Computed values

| Compound | Space group | System | Method | Mean lattice thermal conductivity at 300 K by the Boltzmann equation in r2SCAN, with one element's mass changed [W/(m K)] | Lattice thermal conductivity in its best direction at 300 K by the Boltzmann equation in r2SCAN, with one element's mass changed [W/(m K)] | Lattice thermal conductivity in its worst direction at 300 K by the Boltzmann equation in r2SCAN, with one element's mass changed [W/(m K)] | Ratio of the best direction's lattice thermal conductivity to the worst's at 300 K by the Boltzmann equation in r2SCAN, with one element's mass changed | Mean lattice thermal conductivity with one isotope of each element at 300 K by the Boltzmann equation in r2SCAN, with one element's mass changed [W/(m K)] | Mean width of the phonons, as a share of their frequency, at 300 K by the Boltzmann equation in r2SCAN, with one element's mass changed [%] |
|---|---|---|---|---|---|---|---|---|---|
| CuHg2AlTe4 | I-4 | temperature: 300, grain: 20, mass of: Hg, mass: 65.4 | Boltzmann equation in r2SCAN, with Hg's mass set to 65.4 | 2.23 | 2.24 | 2.19 | 1.02 | 2.24 | 2.67 |
| chalcopyrite ZnSiAs2 | I-42d | temperature: 300, mass of: Si, mass: 65.4 | Boltzmann equation in r2SCAN, with Si's mass set to 65.4 | 21.92 | 21.96 | 21.83 | 1.01 | 22.44 | 0.55 |
| 2H delafossite CuAlO2 | - | temperature: 300, grain: 20, mass of: Cu, mass: 107.9 | Boltzmann equation in r2SCAN, with Cu's mass set to 107.9 | 60.91 | 72.66 | 55.04 | 1.32 | 62.20 | 1.43 |
| Mg2TaN3 | Cmc2_1, orthorhombic | temperature: 300, mass of: Ta, mass: 75.0 | Boltzmann equation in r2SCAN, with Ta's mass set to 75 | 42.42 | 48.97 | 38.81 | 1.26 | 44.25 | 0.54 |